Computed values

| formula | symmetry | theory | result |
|---|---|---|---|
| triclinic CaAs2P | #2 | r2SCAN meta-GGA | volume of the conventional unit cell (Z = 2) 179.4 Å³; volume per atom 22.43 Å³ |
| orthorhombic Si3CGe2 | #44 | DFT (PBEsol) | cell volume (12 atoms) 203.4 Å³ |
| triclinic EuLiP3O9 | #2 | r2SCAN meta-GGA | conventional cell volume 349.4 Å³; number of formula units Z 2 |
| cubic Cd3HgTe4 | #215 | r2SCAN+rVV10 | volume of the unit cell 277.0 Å³; number of formula units Z 1 |
| tetragonal Ir3NbHf4 | #139 | r2SCAN meta-GGA | cell volume V 282.4 Å³; number of atoms in the cell 16; volume per atom 17.65 Å³ |
| tetragonal Pb3Ir4FeLa2 | #115 | HSE06 hybrid DFT | unit cell volume 219.7 Å³; number of formula units Z 1 |
| orthorhombic NbZr11K2Te8 | #51 | r2SCAN meta-GGA | cell volume (Z = 2) 1263 Å³; volume per atom 28.71 Å³ |
| cubic InRhFeHf | #216 | SCAN | unit cell volume (16 atoms) 249.5 Å³ |
| hexagonal TlCsO2 | #194 | HSE06+D3 | unit cell volume (Z = 2) 139.0 Å³ |
| triclinic Ni5RhCo5 | #1 | DFT (PBEsol) | cell volume V 118.3 Å³; number of formula units Z 1; volume per atom 10.75 Å³ |
| ZnCd2Ga2GeO8 | Cm | SevenNet-0 (machine-learned potential) | volume of the conventional unit cell 341.3 Å³; number of formula units Z 2 |
| tetragonal TaLaN2Se | #99 | PET-OMat-S (machine-learned potential) | unit-cell volume 95.84 Å³; number of formula units Z 1 |
| GdAu2 | Fddd | r2SCAN meta-GGA | cell volume (72 atoms) 1549 Å³ |
| orthorhombic NbMo3Se8 | #25 | GFN1-xTB (tight binding) | volume of the unit cell 230.7 Å³; number of atoms in the cell 12 |
| monoclinic Hf2Se5S | #6 | rev-vdW-DF2 | volume of the unit cell 182.4 Å³; number of formula units Z 1 |
| cubic TiTe2 | #227 | PET-OMat-S (machine-learned potential) | unit cell volume 1332 Å³; number of atoms in the cell 48 |
| rhombohedral Rh4Ge3Bi | #146 | r2SCAN+rVV10 | volume of the conventional unit cell (hexagonal axes) 386.9 Å³; number of formula units Z 3 |
| hexagonal Pt3KSi | #191 | r2SCAN meta-GGA | unit-cell volume (Z = 2) 183.2 Å³ |
| orthorhombic Zn4Au3Ag4 | #44 | r2SCAN meta-GGA | unit cell volume 359.3 Å³; number of formula units Z 2; volume per atom 16.33 Å³ |
| rhombohedral ZnSnTeSe | #160 | rev-vdW-DF2 | unit cell volume (hexagonal axes, Z = 6) 678.5 Å³; volume per atom 28.27 Å³ |
| triclinic C16H14CuIN2S3 | #2 | r2SCAN+rVV10 | unit cell volume (74 atoms) 863.6 Å³ |
| GaO | P63/mmc | rev-vdW-DF2 | volume of the unit cell 105.4 Å³; number of formula units Z 4; volume per atom 13.17 Å³ |
| trigonal SnIn2 | #164 | r2SCAN+rVV10 | volume of the unit cell (3 atoms) 78.48 Å³ |
| Ga2Al2Ge4TeSe3 | R3m | r2SCAN meta-GGA | volume of the conventional unit cell (hexagonal axes) 931.3 Å³; number of formula units Z 3 |